{"compound": "Ce3AcTe2F8", "space_group": "Pmc21", "method": "r2SCAN+U", "theoretical density [g/cm3]": 6.85, "energy relative to competing phases [meV/atom]": -5}
{"compound": "NaLiCr2F6", "space_group": "Pc", "method": "r2SCAN", "largest site-resolved magnetic moment [μ_B]": 3.09, "spontaneous magnetization [T]": 0.00, "energy by which FM order is favored over the best competing order [meV per magnetic atom]": -0.7}